Computed values

Crystal  Space group  Theory  Result
Sr3CuAg2As3  #155  HSE06 hybrid DFT  conventional cell volume (hexagonal axes) 664.4 Å³; number of formula units Z 3
indium  #229  DFT-LDA  conventional cell volume (2 atoms) 49.57 Å³; volume per atom 24.79 Å³
Ge3Se4O2  #1  SevenNet-0 (machine-learned potential)  conventional cell volume (9 atoms) 222.7 Å³; volume per atom 24.75 Å³
ordered Cs0.25Rb0.25K0.5Cl  #10  PET-MAD-S 1.6 (machine-learned potential)  conventional cell volume (8 atoms) 280.9 Å³
Sr2Bi2Te5  #164  r²SCAN+rVV10  conventional cell volume (9 atoms) 323.6 Å³
Sc4SnO8  C2/m  r2SCAN meta-GGA  conventional cell volume 329.5 Å³; number of atoms in the cell 26
Nb3Cl7  #64  r2SCAN meta-GGA  conventional cell volume 1900 Å³; number of formula units Z 8
AlBAs2  P3m1  rev-vdW-DF2  conventional cell volume 140.1 Å³; number of atoms in the cell 8